We ran r2SCAN on Au₃Ag₇ (space group C2/m) and found that its a is 14.83 Å, its b is 4.079 Å, its c-axis lattice parameter is 5.849 Å, its ρ_calc is 12.89 g/cm^3, its average nearest-neighbor distance is 2.897 Å and its conventional-cell β is 101.5 degrees.